Calculated properties

Pt9SiP20 (P2_1/c, monoclinic) by r²SCAN+rVV10 → formation energy from the elements -0.73 eV per atom
Ag3MnBr7 (Cm, monoclinic) by r²SCAN+U+rVV10 → formation energy from the elements -0.51 eV per atom